Simulation summary

Within vdW-DF2, CdPb₅SeTe₅ (No. 156) (remark: doubtful: it includes the strain energy of another functional's geometry) is found to have a formation energy per atom of -0.39 eV/atom.
Zn₂NbTi (No. 123) was studied in r²SCAN, where its dip position in the reflection spectrum equals 650 nm and its reflectance at the dip equals 49 %.
Within GGA-PBEsol, NaCl-type indium(III) phosphide is found to have a B_0 of 85 GPa. In the lab, InP (Fm-3m) shows a bulk modulus of 130 GPa (NaCl, high-pressure phase, extrapolated to zero pressure, ADXD).
Within r2SCAN+U+rVV10 shifted to the HSE06 gap, TiCaCsBr₆ (No. 5) is found to have a static refractive index n(0) of 1.74, an ion-clamped dielectric constant of 3.02, a RI at 589 nm of 1.78, a double refraction at long wavelengths of 0.026, a Δn at 589 nm of 0.035 and a direct optical absorption onset E_onset at 1 μm⁻¹ of 2.82 eV.
Rh₇Mg₄P₆ (No. 229) was studied in r²SCAN, where its formation energy per atom equals -0.84 eV/atom.
Within r²SCAN, a Mg₂Cu/4H-SiC(000-1) Schottky contact is found to have a specific interfacial energy of 1.27 J m⁻².
Within r²SCAN, Ti3NbFe4 (P4/mmm) is found to have a shear modulus of elasticity of 63.4 GPa, a Young's modulus E of 160 GPa, a Poisson ratio of 0.26, a ρ of 6.90 g/cc, a bulk modulus of 111 GPa and a universal anisotropic index of 0.14.
α-cupric pyrophosphate was studied in HSE, where its computed smallest direct gap equals 4.33 eV.
Within r²SCAN, the (111) surface of La3Sn (Pm-3m) (ending in La3Sn over La3Sn) is found to have a scalar surface stress ½ Tr f (positive if tensile) of 0.8 N/m.
YBa₅S₆ (No. 12) was studied in r2SCAN+rVV10, where its N_5d(E_F) of Ba in states/(eV·Ba atom) equals 0.39, its N_4d(E_F) of Y in states/(eV·Y atom) equals 0.39 and its N_3p(E_F) of S in states/(eV·S atom) equals 0.023.
Within DD-RSH-CAM, gallium on the lanthanum site in orthorhombic lanthanum gallate is found to have an ε(+2/0) − E_v of 1.54 eV, an E_c − ε(+2/0) of 4.93 eV, an ε(0/-2) − E_v of 4.36 eV and an E_c − ε(0/-2) of 2.12 eV.
Within HSE, HfThO₄ (No. 13) is found to have a computed band gap of 6.35 eV.